formula, symmetry, method, remark, result
Bi1 Sr2, #139, HSE06 + SOC, -, undoped Seebeck coefficient (600 K) -15 μV/K; undoped Seebeck coefficient (900 K) -26 μV/K
Cs₂PtI₆ (cesium platinum iodide), #225, r2SCAN + SOC, "The undoped crystal's own electrons and holes change the coefficient by 10 μV/K or more up to 10¹⁹ per cm³ at 600 K and up to 10²⁰ at 900 K, and the second set's often at heavier doping and lower temperature too. Those values, of which some even have their sign reversed, hang on the gap, and on giving electrons and holes the same relaxation time. r2SCAN usually makes a gap too narrow. HSE06 gives these bands a gap of 1.04 eV", undoped Seebeck coefficient (300 K) -441 μV/K; undoped Seebeck coefficient (600 K) -268 μV/K; undoped Seebeck coefficient (900 K) -205 μV/K
B1 Se3 Tl3, #11, HSE06 + SOC, -, undoped Seebeck coefficient (600 K) -127 μV/K; undoped Seebeck coefficient (900 K) -95 μV/K
DyCuPb, P63mc, r2SCAN + SOC, "The undoped crystal's own electrons and holes change the coefficient by 10 μV/K or more up to 10²⁰ per cm³ at 300 K, up to 10²⁰ at 600 K and up to 10²¹ at 900 K, and the second set's often at heavier doping and lower temperature too. Those values, of which some even have their sign reversed, hang on the overlap, and on giving electrons and holes the same relaxation time. r2SCAN can close a real gap. In the DFT code and without spin-orbit coupling, HSE06 gives these bands no gap", undoped Seebeck coefficient (300 K) -15 μV/K; undoped Seebeck coefficient (600 K) -27 μV/K; undoped Seebeck coefficient (900 K) -34 μV/K
As4 Ni2 Pd2 Ti1 Zr2, #6, HSE06 + SOC, -, "undoped Seebeck coefficient (third, 300 K) 0 μV/K; undoped Seebeck coefficient (third, 600 K) -2 μV/K; undoped Seebeck coefficient (third, 900 K) -17 μV/K"
La3TiP5, P63/mcm, r2SCAN + SOC, "The undoped crystal's own electrons and holes change the coefficient by 10 μV/K or more up to 10²¹ per cm³ at 300 K, up to 10²¹ at 600 K and up to 10²¹ at 900 K, and the second set's often at heavier doping and lower temperature too. Those values hang on the overlap, and on giving electrons and holes the same relaxation time. r2SCAN can close a real gap. HSE06 gives these bands no gap", undoped Seebeck coefficient (300 K) 12 μV/K; undoped Seebeck coefficient (600 K) 20 μV/K; undoped Seebeck coefficient (900 K) 25 μV/K
B2 Be1 Mg2 Rh5, #127, r2SCAN + SOC, "The undoped crystal's own electrons and holes change the coefficient by 10 μV/K or more up to 10²¹ per cm³ at 300 K, up to 10²¹ at 600 K and up to 10²¹ at 900 K, and the second set's often at heavier doping and lower temperature too. Those values hang on the overlap, and on giving electrons and holes the same relaxation time. r2SCAN can close a real gap", undoped Seebeck coefficient (300 K) 1 μV/K; undoped Seebeck coefficient (600 K) 4 μV/K; undoped Seebeck coefficient (900 K) 7 μV/K
Ba3 N2 O1 Zn1, #123, HSE06 + SOC, -, "undoped Seebeck coefficient (a, 900 K) 93 μV/K; undoped Seebeck coefficient (c, 600 K) -916 μV/K; undoped Seebeck coefficient (c, 900 K) -692 μV/K"